Calculated properties

NiCo₂W (space group P4/mmm, No. 123) (-1.2% uniaxial strain along [001]) was studied in PBEsol (remark: doubtful: the average over energy may be far from the value at the Fermi level itself, and can even change the other way), where its density of states N(E) averaged over approximately EF ± 0.2 eV equals 0.503 states/eV per atom. Within r²SCAN, Al₄Ru₅Fe (space group P4/mmm, No. 123) is found to have a calculated electronic band gap of 0.00 eV.